Computed values

Crystal; Symmetry; Functional; Result
CrLaO3; Pnma; r2SCAN+U; "first moment of the normalized lanthanum partial phonon density of states 131 cm-1; first moment of the normalized chromium partial phonon density of states 327 cm-1; first moment of the normalized oxygen partial phonon density of states 413 cm-1"
Co3InSnS2; R-3m; DFT (r2SCAN); "first moment of the normalized cobalt partial phonon density of states 219 cm-1; first moment of the normalized indium partial phonon density of states 112 cm-1; first moment of the normalized tin partial phonon density of states 123 cm-1; first moment of the normalized sulfur partial phonon density of states 318 cm-1"